MEAM (force field) predicts that FePt2 (I41/amd) has a cell volume V of 334.9 Å³ and a number of formula units Z of 8. DFT-HSE06 predicts that ThTc2H6 (Pnma, No. 62) has a cell volume V of 306.4 Å³ and a number of atoms in the cell of 36. r²SCAN+rVV10 predicts that Os2HfGe (Fm-3m, No. 225) has a cell volume V of 243.8 Å³ and a number of formula units Z of 4. DFT-r2SCAN predicts that ZrAuZn2 (F-43m, No. 216) has a cell volume V (Z = 4) of 270.8 Å³. r²SCAN+rVV10 gives CaNi2P2 (I4/mmm, No. 139) a cell volume V (Z = 2) of 139.6 Å³. DFT-r2SCAN predicts that ZnInGa (P4/nmm, No. 129) has a cell volume V of 117.2 Å³ and a number of atoms in the cell of 6. DFT-PBE gives CaNiBeN (P4/nmm, No. 129) a cell volume V of 104.6 Å³ and a number of formula units Z of 2. DFT (LDA) gives PdSe (palladium(II) selenide) (P6_3/mmc, No. 194) a cell volume V (Z = 2) of 69.86 Å³.